r2SCAN gives Tl2MgRh3F12 (R-3m, #166) a mean Bader basin volume (Tl) of 34.1 Å³, a mean Bader basin volume (Mg) of 4.4 Å³, a mean Bader basin volume (Rh) of 12.9 Å³ and a mean Bader basin volume (F) of 14.1 Å³.

r2SCAN gives Sc2Ga3Al3 (Pmmm) a mean Bader basin volume (Sc) of 11.3 Å³, a mean Bader basin volume (Ga) of 20.8 Å³ and a mean Bader basin volume (Al) of 16.4 Å³.